Formula; Space group; Case; Functional; Surface IE (semilocal DFT) [eV]; Surface electron affinity E_ea calculated with a semilocal XC functional [eV]
Bi2SeS2; Pnma, #62; (100) surface plane; r2SCAN+rVV10; 5.61; 4.17